DFT (r2SCAN) gives ScZrTi in Cmcm a volume of the unit cell of 262.8 Å³ and a number of atoms in the cell of 12.
HSE06+D3(BJ) gives tetragonal GaSbOS2 in No. 129 a volume of the unit cell (Z = 2) of 176.4 Å³ and a volume per atom of 17.64 Å³.
DFT (r2SCAN) gives rhombohedral K2Zr(BO3)2 in No. 166 a volume of the unit cell (hexagonal axes) of 424.1 Å³ and a number of atoms in the cell of 33.
MACE-MPA-0 (machine-learned potential) predicts that tetragonal Sr2Ca in No. 139 has a volume of the unit cell of 303.4 Å³ and a number of atoms in the cell of 6.
SevenNet-0 (machine-learned potential) predicts that Al3SbAs2 in P3m1 has a volume of the unit cell of 153.2 Å³ and a number of formula units Z of 1.
DFT (r2SCAN) predicts that monoclinic CoGeS in No. 14 has a volume of the unit cell of 171.5 Å³, a number of atoms in the cell of 12 and a volume per atom of 14.29 Å³.
DFT-PBEsol predicts that monoclinic Cu4BiAs2PS4 in No. 6 has a volume of the unit cell of 234.2 Å³ and a number of atoms in the cell of 12.
r2SCAN+rVV10 gives monoclinic BaSrTi2O6 in No. 8 a volume of the unit cell of 246.4 Å³, a number of atoms in the cell of 20 and a volume per atom of 12.32 Å³.
DFT (r2SCAN) predicts that tetragonal Ge5SSe3Te in No. 107 has a volume of the unit cell of 468.5 Å³, a number of formula units Z of 2 and a volume per atom of 23.42 Å³.
r2SCAN+rVV10 gives Pt2SnTe2 in P63/mmc a volume of the unit cell (10 atoms) of 229.2 Å³.
DFT-PBEsol predicts that MgAg2SnTeSe3 in Cm has a volume of the unit cell (Z = 2) of 450.1 Å³ and a volume per atom of 28.13 Å³.
PET-MAD-S 1.6 (machine-learned potential) gives Al3NPAs in Imm2 a volume of the unit cell of 206.0 Å³ and a number of atoms in the cell of 12.
DFT-PBEsol predicts that hexagonal YMgAl in No. 194 has a volume of the unit cell (Z = 4) of 273.7 Å³ and a volume per atom of 22.81 Å³.
DFT-PBEsol gives Sc4LaBi3O12 in P1 a volume of the unit cell (20 atoms) of 268.6 Å³.
PET-OMAD-S+D3(BJ) (machine-learned potential) predicts that orthorhombic Li2AgAuTiS4 in No. 23 has a volume of the unit cell of 331.1 Å³ and a number of formula units Z of 2.
r2SCAN+rVV10 gives rhombohedral AgErSe2 in No. 166 a volume of the unit cell (hexagonal axes, Z = 3) of 280.1 Å³.
r2SCAN+rVV10 gives rhombohedral SrCdO2 in No. 166 a volume of the unit cell (hexagonal axes, Z = 3) of 176.0 Å³.
DFT (r2SCAN) gives tetragonal BaSr4Ti5O15 in No. 123 a volume of the unit cell (25 atoms) of 302.2 Å³.
r2SCAN+rVV10 predicts that tetragonal BiSn4Te5 in No. 87 has a volume of the unit cell (20 atoms) of 639.2 Å³ and a volume per atom of 31.96 Å³.
r2SCAN+U predicts that FeTi2NbO8 in C2/m has a volume of the unit cell of 259.9 Å³ and a number of formula units Z of 2.
DFT (r2SCAN) gives rhombohedral Y6TeO12 in No. 148 a volume of the unit cell (hexagonal axes, Z = 3) of 773.8 Å³.
DFT (r2SCAN) gives orthorhombic Pd14CuAu in No. 38 a volume of the unit cell (Z = 2) of 478.4 Å³.
r2SCAN+rVV10 gives Na2AuSb in Cmcm a volume of the unit cell of 401.4 Å³, a number of formula units Z of 4 and a volume per atom of 25.09 Å³.
hybrid DFT (HSE06) predicts that monoclinic Cd3Zn2Se3Te2 in No. 8 has a volume of the unit cell of 577.0 Å³ and a number of atoms in the cell of 20.
PET-OMat-S (machine-learned potential) predicts that orthorhombic TiAl3 in No. 65 has a volume of the unit cell of 130.2 Å³, a number of formula units Z of 2 and a volume per atom of 16.27 Å³.
PET-OMat-S (machine-learned potential) predicts that orthorhombic ordered AlP0.2As0.8 in No. 44 has a volume of the unit cell (20 atoms) of 459.5 Å³.
MACE-MPA-0 (machine-learned potential) gives tetragonal Bi2FeAlO6 in No. 123 a volume of the unit cell (10 atoms) of 115.8 Å³ and a volume per atom of 11.58 Å³.
DFT (r2SCAN) predicts that orthorhombic In5Ge in No. 65 has a volume of the unit cell (12 atoms) of 305.6 Å³.
r2SCAN+rVV10 gives rhombohedral LiZr2Rh2CuPbSn in No. 160 a volume of the unit cell (hexagonal axes, 24 atoms) of 405.1 Å³.
DFT (r2SCAN) predicts that monoclinic Ag2CdSiTeS3 in No. 8 has a volume of the unit cell (Z = 2) of 386.6 Å³.
DFT (LDA) predicts that orthorhombic BeZn2S3 in No. 44 has a volume of the unit cell (Z = 2) of 202.0 Å³.
DFT-PBE predicts that tetragonal CaI2 in No. 136 has a volume of the unit cell of 261.5 Å³ and a number of formula units Z of 2.